crystal & symmetry & theory & result \\
\hline
BaGd$_2$PtO$_5$ & P4/mbm, #127 & DFT-r2SCAN & rms vibrational amplitude of barium along a single axis at T = 0 K 0.038 angstrom; rms vibrational amplitude of gadolinium along a single axis at T = 0 K 0.031 angstrom; rms vibrational amplitude of platinum along a single axis at T = 0 K 0.027 angstrom; rms vibrational amplitude of oxygen along a single axis at T = 0 K 0.061 angstrom \\
zirconium germanate & I4$_1$/amd, #141 & DFT-r2SCAN & rms vibrational amplitude of zirconium along a single axis at T = 0 K 0.031 angstrom; rms vibrational amplitude of germanium along a single axis at T = 0 K 0.033 angstrom; rms vibrational amplitude of oxygen along a single axis at T = 0 K 0.056 angstrom \\
FeAl$_2$TeO$_8$ & Cmmm, #65 & r2SCAN+U & rms vibrational amplitude of iron along a single axis at T = 0 K 0.032 angstrom; rms vibrational amplitude of aluminum along a single axis at T = 0 K 0.042 angstrom; rms vibrational amplitude of tellurium along a single axis at T = 0 K 0.026 angstrom; rms vibrational amplitude of oxygen along a single axis at T = 0 K 0.049 angstrom \\
LaSc$_3$S$_6$ & P2$_1$/m, #11 & DFT-r2SCAN & rms vibrational amplitude of lanthanum along a single axis at T = 0 K 0.035 angstrom; rms vibrational amplitude of scandium along a single axis at T = 0 K 0.048 angstrom; rms vibrational amplitude of sulfur along a single axis at T = 0 K 0.050 angstrom \\
chromium antimony triselenide & Pnma, #62 & r2SCAN+rVV10 & rms vibrational amplitude of chromium along a single axis at T = 0 K 0.043 angstrom; rms vibrational amplitude of antimony along a single axis at T = 0 K 0.044 angstrom; rms vibrational amplitude of selenium along a single axis at T = 0 K 0.042 angstrom \\
LiH3As2O7 & C2/m & DFT-r2SCAN & rms vibrational amplitude of lithium along a single axis at T = 0 K 0.087 angstrom; rms vibrational amplitude of hydrogen along a single axis at T = 0 K 0.133 angstrom; rms vibrational amplitude of arsenic along a single axis at T = 0 K 0.037 angstrom; rms vibrational amplitude of oxygen along a single axis at T = 0 K 0.061 angstrom \\
Y$_2$Cu$_2$In & P4/mbm, #127 & DFT-r2SCAN & rms vibrational amplitude of yttrium along a single axis at T = 0 K 0.042 angstrom; rms vibrational amplitude of copper along a single axis at T = 0 K 0.048 angstrom; rms vibrational amplitude of indium along a single axis at T = 0 K 0.042 angstrom \\
AlSiAsS & P3m1, #156 & r2SCAN+rVV10 & rms vibrational amplitude of aluminum along a single axis at T = 0 K 0.054 angstrom; rms vibrational amplitude of silicon along a single axis at T = 0 K 0.051 angstrom; rms vibrational amplitude of arsenic along a single axis at T = 0 K 0.044 angstrom; rms vibrational amplitude of sulfur along a single axis at T = 0 K 0.053 angstrom \\
rock-salt AgCl & Fm-3m & DFT-r2SCAN & rms vibrational amplitude of silver along a single axis at T = 0 K 0.055 angstrom; rms vibrational amplitude of chlorine along a single axis at T = 0 K 0.068 angstrom \\
LaMn$_3$Ga$_4$O$_{12}$ & Im$\bar{3}$, #204 & r2SCAN+U & rms vibrational amplitude of lanthanum along a single axis at T = 0 K 0.031 angstrom; rms vibrational amplitude of manganese along a single axis at T = 0 K 0.041 angstrom; rms vibrational amplitude of gallium along a single axis at T = 0 K 0.035 angstrom; rms vibrational amplitude of oxygen along a single axis at T = 0 K 0.053 angstrom \\
sodium germanate & Cmc2$_1$, #36 & DFT-r2SCAN & rms vibrational amplitude of sodium along a single axis at T = 0 K 0.064 angstrom; rms vibrational amplitude of germanium along a single axis at T = 0 K 0.037 angstrom; rms vibrational amplitude of oxygen along a single axis at T = 0 K 0.061 angstrom \\
hafnium monosulfide & I4$_1$md, #109 & DFT-r2SCAN & rms vibrational amplitude of hafnium along a single axis at T = 0 K 0.027 angstrom; rms vibrational amplitude of sulfur along a single axis at T = 0 K 0.042 angstrom \\
Sr6Ni5O15 & R32 & r2SCAN+U & rms vibrational amplitude of strontium along a single axis at T = 0 K 0.041 angstrom; rms vibrational amplitude of nickel along a single axis at T = 0 K 0.036 angstrom; rms vibrational amplitude of oxygen along a single axis at T = 0 K 0.057 angstrom \\
ScCoC$_2$ & P4/nmm, #129 & DFT-r2SCAN & rms vibrational amplitude of scandium along a single axis at T = 0 K 0.041 angstrom; rms vibrational amplitude of cobalt along a single axis at T = 0 K 0.036 angstrom; rms vibrational amplitude of carbon along a single axis at T = 0 K 0.053 angstrom \\
Mg$_2$CdTeSe$_2$ & Cmc2$_1$, #36 & r2SCAN+rVV10 & rms vibrational amplitude of magnesium along a single axis at T = 0 K 0.062 angstrom; rms vibrational amplitude of cadmium along a single axis at T = 0 K 0.048 angstrom; rms vibrational amplitude of tellurium along a single axis at T = 0 K 0.043 angstrom; rms vibrational amplitude of selenium along a single axis at T = 0 K 0.047 angstrom \\
NaZnF3 & Pnma & DFT-r2SCAN & rms vibrational amplitude of sodium along a single axis at T = 0 K 0.069 angstrom; rms vibrational amplitude of zinc along a single axis at T = 0 K 0.042 angstrom; rms vibrational amplitude of fluorine along a single axis at T = 0 K 0.066 angstrom \\